DFT results

Q: What does DFT-LDA give for LaPt2Al3 (P6/mmm)?
A: The cell volume V (6 atoms) is 107.6 Å³.

Q: What does DFT (r2SCAN) give for Y5Ga2Sn2 (Cmce)?
A: The unit cell volume (Z = 4) is 968.0 Å³.

Task: estimate the DFT (PBEsol) result for WAl (P4/nmm, tetragonal).
Answer: volume of the conventional unit cell (Z = 2) 60.97 Å³ and volume per atom 15.24 Å³

Task: estimate the DFT (PBEsol) result for RbBr2F (P4/mmm, tetragonal).
Answer: volume of the unit cell (4 atoms) 117.2 Å³ and volume per atom 29.30 Å³

Task: estimate the DFT (r2SCAN) result for Pd2AlBi (P4/mmm, tetragonal).
Answer: cell volume V 71.72 Å³, number of formula units Z 1 and volume per atom 17.93 Å³

Q: What does DFT (r2SCAN) give for NaVWO6 (Cc, monoclinic)?
A: The cell volume V is 525.6 Å³ and the number of atoms in the cell is 36.

Task: estimate the HSE06+D3 result for SnS2 (R-3m, rhombohedral).
Answer: volume of the conventional unit cell (hexagonal axes) 197.8 Å³ and number of formula units Z 3

Task: estimate the r2SCAN+rVV10 result for Al2TeSe (P-6m2, hexagonal).
Answer: unit-cell volume 224.3 Å³ and number of formula units Z 2